{"compound": "InNiSc₃", "space_group": "P6₃/mmc", "method": "DFT (r2SCAN)", "CIE L*": 78, "CIELAB a* (+ red, − green)": 1, "b*": 4, "C*": 4}
{"compound": "CCoNaO₇S", "space_group": "P1", "method": "r2SCAN+U", "C–O nearest-neighbor distance [Å]": 1.22, "S–O nearest-neighbor distance [Å]": 1.46, "Co–O nearest-neighbor distance [Å]": 1.93, "Na–O nearest-neighbor distance [Å]": 2.25}